Simulation summary

AgCd<sub>2</sub>GaS<sub>2</sub>Se<sub>2</sub> (space group Fmm2) | r2SCAN+rVV10 | volume of the unit cell (Z = 4): 789.8 Å³ | volume per atom: 24.68 Å³
chalcopyrite-type LiN<sub>2</sub>P | r2SCAN+rVV10 | unit cell volume: 147.5 Å³ | number of atoms in the cell: 16
CSiZr<sub>3</sub> (space group Pm-3m) | HSE | cell volume: 88.16 Å³ | number of formula units Z: 1
Li2AgIn (space group F-43m) | GGA-PBE | unit cell volume (Z = 4): 283.8 Å³ | volume per atom: 17.74 Å³